{"compound": "Mg2Zn6SeSTe6", "space_group": "Cm", "method": "HSE", "unit cell volume [Å³]": 891.7, "number of formula units Z": 2, "volume per atom [Å³]": 27.87}
{"compound": "Au₂PbSnO₄", "space_group": "P3̄m1", "method": "MACE-MPA-0 (machine-learned potential)", "conventional cell volume (Z = 1) [Å³]": 137.2, "volume per atom [Å³]": 17.15}
{"compound": "Hf₃NiIr₂Cu₃Al₃", "space_group": "Imm2", "method": "MACE-MPA-0 (machine-learned potential)", "volume of the conventional unit cell [Å³]": 363.0, "number of formula units Z": 2}
{"compound": "C14H14Cu2I2N4", "space_group": "C2/c", "method": "r2SCAN+rVV10", "unit cell volume [Å³]": 1699, "number of atoms in the cell": 144}
{"compound": "Zn₄Ge₃Se₁₀", "space_group": "I4̄2d", "method": "r2SCAN+rVV10", "unit-cell volume (68 atoms) [Å³]": 1631}
{"compound": "Au3Tl3P2", "space_group": "R-3m", "method": "r2SCAN+rVV10", "unit cell volume (hexagonal axes, 24 atoms) [Å³]": 590.9}
{"compound": "LiCaAlF₆ (LiCAF)", "method": "PBE+D3", "conventional cell volume (Z = 2) [Å³]": 212.2, "volume per atom [Å³]": 11.79}
{"compound": "V₄AuSiC₂", "space_group": "P6̄m2", "method": "PET-MAD-S 1.6 (machine-learned potential)", "cell volume V [Å³]": 93.95, "number of atoms in the cell": 8}
{"compound": "cubic CsSnBr₃", "space_group": "Pm3̄m", "method": "PET-OMat-S (machine-learned potential)", "unit cell volume (Z = 1) [Å³]": 205.5}
{"compound": "PbSiGe₆", "space_group": "I4̄", "method": "SCAN", "volume of the conventional unit cell [Å³]": 389.5, "number of atoms in the cell": 16}
{"compound": "Sc₂MgSnN", "space_group": "P4/mmm", "method": "r²SCAN", "volume of the unit cell [Å³]": 85.85, "number of atoms in the cell": 5, "volume per atom [Å³]": 17.17}
{"compound": "TaRu₂Cu", "space_group": "I4̄m2", "method": "r2SCAN-L", "volume of the conventional unit cell [Å³]": 114.7, "number of formula units Z": 2}
{"compound": "ZrNi₂B₂", "space_group": "I4/mmm", "method": "SevenNet-l3i5 (machine-learned potential)", "cell volume V [Å³]": 105.6, "number of formula units Z": 2}
{"compound": "ordered ZnS₀.₅Se₀.₅", "space_group": "P3m1", "method": "GGA-PBEsol", "volume of the conventional unit cell [Å³]": 83.31, "number of atoms in the cell": 4}
{"compound": "Ba₂₄Bi₁₅PaO₆₄", "space_group": "R3m", "method": "r²SCAN", "unit-cell volume (hexagonal axes) [Å³]": 5813, "number of formula units Z": 3}
{"compound": "double perovskite Ba₂TmRuO₆", "method": "r²SCAN", "unit cell volume [Å³]": 569.6, "number of formula units Z": 4}